Calculated properties

r²SCAN run on Bi2Sn3P6 in R3m finished: cell volume V (hexagonal axes) = 746.8 Å³, number of formula units Z = 3
GGA-PBEsol run on TaWCN in P4/mmm finished: cell volume V (Z = 1) = 41.75 Å³, volume per atom = 10.44 Å³
DFT-LDA run on hcp K finished: unit cell volume = 127.9 Å³, number of atoms in the cell = 2
HSE06+D3 run on ordered Cd0.25Zn0.75Te in I-42m finished: volume of the conventional unit cell = 462.7 Å³, number of atoms in the cell = 16, volume per atom = 28.92 Å³
r²SCAN run on Y3ScO6 in R-3 finished: unit cell volume (hexagonal axes) = 846.0 Å³, number of formula units Z = 6
HSE12s run on Mn2Rh3Ge in P63/mmc (remark: not the ground state) finished: unit cell volume = 184.0 Å³, number of atoms in the cell = 12
r²SCAN run on MgB in Cmcm finished: cell volume V (Z = 4) = 98.08 Å³, volume per atom = 12.26 Å³
r²SCAN run on TcNiSi2 in C2 finished: volume of the conventional unit cell = 579.4 Å³, number of atoms in the cell = 48, volume per atom = 12.07 Å³
r2SCAN+rVV10 run on Ag2SnTe3 in Fdd2 finished: unit cell volume (Z = 16) = 3154 Å³
r²SCAN run on TaNbCrMn in F-43m finished: volume of the unit cell (16 atoms) = 231.5 Å³
vdW-DF3-opt2 run on Ba3Rh3Al2 in P-62m finished: unit cell volume (8 atoms) = 218.0 Å³
MACE-MPA-0 (machine-learned potential) run on HfAu in Pmma finished: unit cell volume (Z = 2) = 77.94 Å³
r²SCAN run on AuSbAs2 in C2/m finished: unit cell volume = 180.2 Å³, number of formula units Z = 2
r²SCAN run on Mg2RhSe4 in Imma finished: conventional cell volume = 627.2 Å³, number of atoms in the cell = 28
GGA-PBEsol run on NiSn2 in I4/mcm finished: unit cell volume = 221.7 Å³, number of atoms in the cell = 12
N12 run on Ti3TaN in Pm-3m finished: unit-cell volume (5 atoms) = 70.07 Å³, volume per atom = 14.01 Å³
MACE-MPA-0 (machine-learned potential) run on Nb4VCrMn6 in I4/mmm finished: unit-cell volume (24 atoms) = 327.3 Å³, volume per atom = 13.64 Å³
GGA-PBE run on NiAl5 in C2/m finished: unit cell volume = 180.0 Å³, number of atoms in the cell = 12, volume per atom = 15.00 Å³
r²SCAN run on CuAuSn in I4/mmm finished: volume of the unit cell = 216.7 Å³, number of atoms in the cell = 12
PET-MAD-S 1.6 (machine-learned potential) run on Hf2NbCN2 in Imm2 finished: cell volume (Z = 2) = 139.6 Å³, volume per atom = 11.64 Å³
SevenNet-l3i5 (machine-learned potential) run on TaNb2W3 in P2/m finished: volume of the conventional unit cell (6 atoms) = 102.5 Å³, volume per atom = 17.09 Å³
r²SCAN run on EuPdPt in Imma finished: unit cell volume = 232.7 Å³, number of formula units Z = 4
r²SCAN run on YScV2Si4S4 in I4mm finished: unit cell volume = 386.1 Å³, number of atoms in the cell = 24
MACE-MPA-0 (machine-learned potential) run on Ti2Zr2O in P4/mmm finished: conventional cell volume = 83.68 Å³, number of formula units Z = 1